First-principles data

Formula; Symmetry; Theory; Unit cell volume (Z = 1) [Å³]
CoPtIr2Si4; Pm, no. 6; TPSS; 110.3